Calculated properties

Cs₄NpO₅ in #79 was studied in r2SCAN+rVV10, where its size of the spin moment per neptunium atom with spin-orbit interaction included equals 0.89 μ_B.
Within DFT (r2SCAN), Ba₂PuTiO₆ in #225 is found to have a size of the spin moment per plutonium atom with spin-orbit interaction included of 3.32 μ_B.
Within r2SCAN+rVV10, Pu₂H₂I₃Br in #156 is found to have a size of the spin moment per plutonium atom with spin-orbit interaction included of 4.22 μ_B.
Within r2SCAN+U, Ba2Ca2Cu3HgO8 in P4/mmm is found to have a size of the spin moment per copper atom with spin-orbit interaction included of 0.55 μ_B.